DFT results

## C12H13N3 in P-1, #2
r2SCAN+rVV10 results
carbon 2p occupation number per atom: 2.7
occupied C 2p band centre relative to the VBM: -5.47 eV
hydrogen 1s occupation number per atom: 0.6
occupied H 1s band centre relative to the VBM: -5.64 eV
nitrogen 2p occupation number per atom: 3.4
occupied N 2p band centre relative to the VBM: -4.28 eV

## Nb4C2SbAs in P-6m2, #187
DFT (r2SCAN) results
antimony 5p occupation number per atom: 3.4
mean energy of the filled antimony 5p states measured from the Fermi level: -3.95 eV
arsenic 4s occupation number per atom: 1.5
mean energy of the filled arsenic 4s states measured from the Fermi level: -11.95 eV
arsenic 4p occupation number per atom: 3.6
mean energy of the filled arsenic 4p states measured from the Fermi level: -4.02 eV

## Fe2Rh4InAl in P4/mmm
DFT (r2SCAN) results
indium 5p occupation number per atom: 2.3
mean energy of the filled indium 5p states measured from the Fermi level: -4.01 eV
aluminum 3p occupation number per atom: 2.2
mean energy of the filled aluminum 3p states measured from the Fermi level: -4.16 eV

## AcFeCoB2 in I-4m2, #119
DFT (r2SCAN) results
actinium 6d occupation number per atom: 2.1
mean energy of the filled actinium 6d states measured from the Fermi level: -3.17 eV
actinium 5f occupation number per atom: 0.4
mean energy of the filled actinium 5f states measured from the Fermi level: -3.40 eV
iron 3d occupation number per atom: 6.9
mean energy of the filled iron 3d states measured from the Fermi level: -1.96 eV

## Pd6Au5Sb in Immm
DFT (r2SCAN) results
palladium 4d occupation number per atom: 9.4
mean energy of the filled palladium 4d states measured from the Fermi level: -2.61 eV
gold 5d occupation number per atom: 9.7
mean energy of the filled gold 5d states measured from the Fermi level: -4.02 eV
antimony 5s occupation number per atom: 1.6
mean energy of the filled antimony 5s states measured from the Fermi level: -10.42 eV

## Ba2PrRuO6 in Fm-3m, #225
DFT (r2SCAN) results
barium 5p occupation number per atom: 5.9
occupied Ba 5p band centre relative to the VBM: -11.81 eV
praseodymium 5d occupation number per atom: 1.5
occupied Pr 5d band centre relative to the VBM: -3.07 eV
ruthenium 4d occupation number per atom: 5.5
occupied Ru 4d band centre relative to the VBM: -4.15 eV

## Ca3YZr2N6 in C2/m, #12
DFT (r2SCAN) results
yttrium 4d occupation number per atom: 1.5
mean energy of the filled yttrium 4d states measured from the Fermi level: -1.77 eV
zirconium 4d occupation number per atom: 2.1
mean energy of the filled zirconium 4d states measured from the Fermi level: -2.08 eV
nitrogen 2p occupation number per atom: 4.4
mean energy of the filled nitrogen 2p states measured from the Fermi level: -1.44 eV

## Sr3Mg2In4 in C2/m, #12
DFT (r2SCAN) results
indium 5s occupation number per atom: 1.5
mean energy of the filled indium 5s states measured from the Fermi level: -5.41 eV
indium 5p occupation number per atom: 3.0
mean energy of the filled indium 5p states measured from the Fermi level: -1.53 eV

## Y4In5S13 in Pbam, #55
DFT (r2SCAN) results
yttrium 4d occupation number per atom: 1.7
indium 5s occupation number per atom: 1.0
mean energy of the filled indium 5s states measured from the Fermi level: -7.65 eV
indium 5p occupation number per atom: 1.5
sulfur 3p occupation number per atom: 4.7
mean energy of the filled sulfur 3p states measured from the Fermi level: -4.18 eV

## La7IrPt4 in Cm
DFT (r2SCAN) results
lanthanum 5d occupation number per atom: 2.0
mean energy of the filled lanthanum 5d states measured from the Fermi level: -2.43 eV
lanthanum 4f occupation number per atom: 0.2
mean energy of the filled lanthanum 4f states measured from the Fermi level: -2.50 eV
iridium 5d occupation number per atom: 8.0
mean energy of the filled iridium 5d states measured from the Fermi level: -2.73 eV

## SrLaCuTe2S in Cmcm
r2SCAN+rVV10 results
lanthanum 5d occupation number per atom: 2.0
lanthanum 4f occupation number per atom: 0.2
occupied La 4f band centre relative to the VBM: -1.41 eV
copper 3d occupation number per atom: 9.8
occupied Cu 3d band centre relative to the VBM: -1.91 eV
tellurium 5s occupation number per atom: 1.8

## Fr2PoS2 in Cmc21, #36
r2SCAN+rVV10 results
polonium 6p occupation number per atom: 3.7
sulfur 3p occupation number per atom: 4.9
occupied S 3p band centre relative to the VBM: -1.76 eV

## MgCo4(P2O7)4 in P1
r2SCAN+U results
cobalt 3d occupation number per atom: 6.7
occupied Co 3d band centre relative to the VBM: -4.76 eV
phosphorus 3p occupation number per atom: 1.1
occupied P 3p band centre relative to the VBM: -5.41 eV
oxygen 2p occupation number per atom: 5.0
occupied O 2p band centre relative to the VBM: -3.05 eV

## CaAuIn in P63/mmc
DFT (r2SCAN) results
gold 5d occupation number per atom: 9.7
mean energy of the filled gold 5d states measured from the Fermi level: -4.64 eV
indium 5s occupation number per atom: 1.5
mean energy of the filled indium 5s states measured from the Fermi level: -5.52 eV
indium 5p occupation number per atom: 2.8
mean energy of the filled indium 5p states measured from the Fermi level: -2.17 eV

## CaPdO3 in P6322
DFT (r2SCAN) results
palladium 4d occupation number per atom: 7.9
occupied Pd 4d band centre relative to the VBM: -3.86 eV
oxygen 2p occupation number per atom: 5.0
occupied O 2p band centre relative to the VBM: -2.66 eV

## Cs2TiTe3 in Cmcm
r2SCAN+rVV10 results
cesium 5p occupation number per atom: 6.0
occupied Cs 5p band centre relative to the VBM: -8.86 eV
titanium 3d occupation number per atom: 2.7
occupied Ti 3d band centre relative to the VBM: -1.94 eV
tellurium 5s occupation number per atom: 1.8
occupied Te 5s band centre relative to the VBM: -10.47 eV

## CaLa2CoSn in P4/mmm, #123
DFT (r2SCAN) results
tin 5s occupation number per atom: 1.5
mean energy of the filled tin 5s states measured from the Fermi level: -6.58 eV
tin 5p occupation number per atom: 3.4
mean energy of the filled tin 5p states measured from the Fermi level: -1.19 eV

## Cs2RbRuF6 in Fm-3m, #225
DFT (r2SCAN) results
cesium 5p occupation number per atom: 5.9
occupied Cs 5p band centre relative to the VBM: -8.71 eV
rubidium 4p occupation number per atom: 6.0
occupied Rb 4p band centre relative to the VBM: -10.83 eV
ruthenium 4d occupation number per atom: 6.0
occupied Ru 4d band centre relative to the VBM: -2.31 eV

## KCa2Cd2Sb3 in Pnma, #62
r2SCAN+rVV10 results
potassium 3p occupation number per atom: 6.0
occupied K 3p band centre relative to the VBM: -15.02 eV
cadmium 4d occupation number per atom: 10
occupied Cd 4d band centre relative to the VBM: -9.24 eV
antimony 5s occupation number per atom: 1.8
occupied Sb 5s band centre relative to the VBM: -9.15 eV

## LiCoGe in P4/nmm, #129
DFT (r2SCAN) results
cobalt 3d occupation number per atom: 8.0
mean energy of the filled cobalt 3d states measured from the Fermi level: -1.52 eV
germanium 4s occupation number per atom: 1.5
mean energy of the filled germanium 4s states measured from the Fermi level: -8.66 eV
germanium 4p occupation number per atom: 3.2
mean energy of the filled germanium 4p states measured from the Fermi level: -2.86 eV

## ErAuSn in P63mc, #186
DFT (r2SCAN) results
erbium 5d occupation number per atom: 2.2
mean energy of the filled erbium 5d states measured from the Fermi level: -3.27 eV
gold 5d occupation number per atom: 9.5
mean energy of the filled gold 5d states measured from the Fermi level: -5.81 eV
tin 5s occupation number per atom: 1.4
mean energy of the filled tin 5s states measured from the Fermi level: -8.45 eV

## CaCu2In2 in C2/m, #12
DFT (r2SCAN) results
copper 3d occupation number per atom: 9.8
mean energy of the filled copper 3d states measured from the Fermi level: -3.18 eV
indium 5s occupation number per atom: 1.3
mean energy of the filled indium 5s states measured from the Fermi level: -5.59 eV
indium 5p occupation number per atom: 2.6
mean energy of the filled indium 5p states measured from the Fermi level: -2.64 eV

## SrMgI4 in P2/m
r2SCAN+rVV10 results
iodine 5p occupation number per atom: 5.7
occupied I 5p band centre relative to the VBM: -1.38 eV

## Cs3RbCr2O8 in P-3m1, #164
DFT (r2SCAN) results
oxygen 2p occupation number per atom: 4.8
occupied O 2p band centre relative to the VBM: -1.55 eV

## HfZrPt4Al2 in P-6m2, #187
DFT (r2SCAN) results
hafnium 5d occupation number per atom: 2.8
mean energy of the filled hafnium 5d states measured from the Fermi level: -3.01 eV
zirconium 4d occupation number per atom: 2.9
mean energy of the filled zirconium 4d states measured from the Fermi level: -2.78 eV
platinum 5d occupation number per atom: 8.9
mean energy of the filled platinum 5d states measured from the Fermi level: -3.97 eV

## Zr4PdAl in I422
DFT (r2SCAN) results
zirconium 4d occupation number per atom: 3.0
mean energy of the filled zirconium 4d states measured from the Fermi level: -1.30 eV
palladium 4d occupation number per atom: 9.2
mean energy of the filled palladium 4d states measured from the Fermi level: -4.03 eV
aluminum 3p occupation number per atom: 2.5
mean energy of the filled aluminum 3p states measured from the Fermi level: -2.18 eV

## Ti2InC in R-3m
DFT (r2SCAN) results
titanium 3d occupation number per atom: 2.8
mean energy of the filled titanium 3d states measured from the Fermi level: -2.33 eV
indium 5s occupation number per atom: 1.2
mean energy of the filled indium 5s states measured from the Fermi level: -5.58 eV
indium 5p occupation number per atom: 2.4
mean energy of the filled indium 5p states measured from the Fermi level: -2.91 eV

## Pd7ZnBi2As2 in C2/m, #12
DFT (r2SCAN) results
palladium 4d occupation number per atom: 9.3
mean energy of the filled palladium 4d states measured from the Fermi level: -3.06 eV
zinc 3d occupation number per atom: 10
mean energy of the filled zinc 3d states measured from the Fermi level: -6.90 eV
bismuth 6s occupation number per atom: 1.8
mean energy of the filled bismuth 6s states measured from the Fermi level: -10.86 eV

## C5H5AgClN5O4 in P-1
r2SCAN+rVV10 results
nitrogen 2p occupation number per atom: 3.4
occupied N 2p band centre relative to the VBM: -5.23 eV
hydrogen 1s occupation number per atom: 0.5
occupied H 1s band centre relative to the VBM: -6.86 eV
chlorine 3p occupation number per atom: 1.4
occupied Cl 3p band centre relative to the VBM: -8.39 eV

## BaSr2Ga in Cmcm, #63
DFT (r2SCAN) results
barium 5p occupation number per atom: 6.0
mean energy of the filled barium 5p states measured from the Fermi level: -14.53 eV
gallium 4s occupation number per atom: 1.7
mean energy of the filled gallium 4s states measured from the Fermi level: -5.41 eV
gallium 4p occupation number per atom: 3.7
mean energy of the filled gallium 4p states measured from the Fermi level: -0.71 eV

## Ba2Pt9Al16 in Immm, #71
DFT (r2SCAN) results
barium 5p occupation number per atom: 5.9
mean energy of the filled barium 5p states measured from the Fermi level: -13.07 eV
platinum 5d occupation number per atom: 9.0
mean energy of the filled platinum 5d states measured from the Fermi level: -4.23 eV
aluminum 3p occupation number per atom: 2.2
mean energy of the filled aluminum 3p states measured from the Fermi level: -3.94 eV

## CoSn(SO4)2 in P-1, #2
r2SCAN+U results
sulfur 3p occupation number per atom: 1.2
occupied S 3p band centre relative to the VBM: -7.02 eV
oxygen 2p occupation number per atom: 4.9
occupied O 2p band centre relative to the VBM: -3.82 eV